Simulation summary

CoPd3In2Se6 [P-3m1] | DFT-r2SCAN | In NQCC (absolute value) 113 MHz | max. NQR freq. (In) 18.9 MHz | V_zz(Se) 5.75 ×10²¹ V/m² | EFG asymmetry parameter η at the Se site 0.96
β-indium monoselenide | DFT-r2SCAN | formation energy -0.68 eV per atom [experimental value: InSe (phase not stated): formation enthalpy -28.2 kcal/mol (298 K, combustion calorimetry)]
ScMoB2 [Amm2] | DFT (LDA) | calculated VBM–CBM gap 0.00 eV
W4ReAlSi4(001) surface [P4/nmm], slab: large | RPBE | energy of hydrogen adsorption with the revised Perdew–Burke–Ernzerhof (RPBE) functional -0.34 eV
A15 V3Pt [Pm-3n], -1% biaxial strain in the (001) plane | DFT-r2SCAN | crystallographic density D_x 10.67 g cm⁻³ | mean nearest-neighbour distance 2.444 Å | minimum distance from Pt to its nearest neighbors 2.653 Å | distance from platinum to the furthest atom in its first coordination sphere 2.682 Å | strain component in the direction normal to (001) 0.649 %
NaCaHgBi [F-43m] | DFT-HSE06 | calculated direct gap E_g^dir 0.31 eV | calculated fundamental gap including spin–orbit effects 0.00 eV
KLiSiAs2 [C2/m] | DFT-r2SCAN | effective electron mass in the b direction 0.087 mₑ | electron mass 7° off the c-axis 0.41 mₑ | effective mass of conduction electrons along a direction inclined 7° to the reciprocal lattice vector a* 0.99 mₑ
Sc4PSe3 [I4/mmm] | DFT-r2SCAN | n(Sc 3d) per atom summed over filled states 1.9 | centre of gravity of the occupied Sc 3d states with respect to the Fermi energy -3.35 eV | n(P 3p) per atom summed over filled states 4.1 | centre of gravity of the occupied P 3p states with respect to the Fermi energy -3.65 eV | n(Se 4p) per atom summed over filled states 4.8 | centre of gravity of the occupied Se 4p states with respect to the Fermi energy -5.17 eV
AgHg2InSe3S [Cm] | HISS+SOC | calculated VBM–CBM gap 0.60 eV
CsRbMnF5 [Pmmm] | r2SCAN+U | V_zz(Cs) 10.4 ×10²¹ V/m² | EFG asymmetry parameter η at the Cs site 0.37 | Cs NQCC (absolute value) 0.861 MHz | max. NQR freq. (Cs) 0.182 MHz | V_zz(Rb) 5.80 ×10²¹ V/m² | EFG asymmetry parameter η at the Rb site 0.06
silicon dioxide [C2/m] | DFT (LDA) | formation energy -3.09 eV per atom [experimental value: SiO2 (alpha quartz, P3121): formation enthalpy -910.94 kJ/mol, or -3.1471 eV/atom]
Hf6PtBi2 [P-62m] | DFT-r2SCAN | formation energy -0.45 eV per atom
AgMgNiF6 [C2/c] | r2SCAN+U (remark: without LO-TO splitting) | ω_max(Γ) 520 cm-1
Mg2CrTaO6 [P2_1/m] | r2SCAN+U | bulk/shear modulus ratio 1.78 | longitudinal sound velocity 7.38 km s⁻¹ | transverse sound velocity 4.18 km s⁻¹ | v_m 4.65 km s⁻¹ | Debye temperature θ_D 638 K | minimum lattice thermal conductivity κ_min 1.9 W/mK
Sr2CaLaIr [P4/mmm] | DFT-r2SCAN | wavelength of the reflectance dip 520 nm | minimum reflectance of the dip 46 %
K2Pa2S5 [Cmce] | r2SCAN+rVV10 | cell volume per atom 24.5 Å³ per atom
SrIr2Sn2 [I4/mmm] | DFT-r2SCAN | distance between nearest iridium atoms 2.47 Å | shortest Ir–Sn distance 2.71 Å | shortest Sr–Ir distance 3.43 Å
Hg(ClO4)2·6H2O [P-3m1] | r2SCAN+SOC | spin-orbit-induced spin splitting in the valence band 0.00 meV | linear spin-splitting coefficient for holes 0.00 eV Å | spin-splitting energy ΔE (CB) 0.00 meV | spin-splitting coefficient α_CB 0.00 eV Å
InTa6Cl18 [R-3] | DFT-r2SCAN | mean Bader atomic volume of indium 14.1 Å3 | mean Bader atomic volume of tantalum 13.7 Å3 | mean Bader atomic volume of chlorine 27.3 Å3
ordered CaSe0.75S0.25 [P2/c] | r2SCAN+rVV10 | mean Bader atomic volume of calcium 13.6 Å3 | mean Bader atomic volume of selenium 37.2 Å3 | mean Bader atomic volume of sulfur 34.1 Å3
LiY2Rh2 [P4/mbm] | DFT-PBEsol | formation energy -0.54 eV per atom
IrGe [P213] | DFT-PBEsol | DOS near E_F (about ±0.2 eV) 0.174 states/eV per atom | Hill shear modulus 58.69 GPa | modulus of elasticity (Hill average) 162.2 GPa | elastic constant C11 316.3 GPa | elastic constant C12 184.8 GPa | elastic constant C44 54.40 GPa
NbFeAl2 [P4/mmm] | DFT-r2SCAN | incompressibility 147 GPa
Ni2Ga2Al(11-20) surface [P-3m1], 4.0 Å slab | TASK | work function φ 4.48 eV